Simulation summary

PBE gives Cs₂PbSnI₆ (P4/mmm) a volume of the unit cell of 513.9 Å³ and a number of formula units Z of 1.

r2SCAN+D4 gives LiClO4·3H2O (P63mc) a volume of the unit cell of 264.6 Å³ and a number of atoms in the cell of 30.

r2SCAN+rVV10 predicts that gallium antimonate (GaSbO₄) (P2₁/c) has a volume of the unit cell (12 atoms) of 128.8 Å³ and a volume per atom of 10.73 Å³.

MACE-MPA-0 (machine-learned potential) gives LaYNb₂O₈ (C2) a volume of the unit cell of 326.0 Å³, a number of formula units Z of 2 and a volume per atom of 13.58 Å³.

PBEsol gives Cd5STeSe3 (Cm) a volume of the unit cell (20 atoms) of 452.5 Å³ and a volume per atom of 22.63 Å³.

r2SCAN gives K₂Na₂Li₂Te₅ (Imm2) a volume of the unit cell (22 atoms) of 691.0 Å³ and a volume per atom of 31.41 Å³.

r2SCAN+U gives Ce₂SCl₄ (C2/c) a volume of the unit cell of 726.3 Å³ and a number of formula units Z of 4.

r2SCAN predicts that Y2W3O12 (P21/c) has a volume of the unit cell (68 atoms) of 907.1 Å³.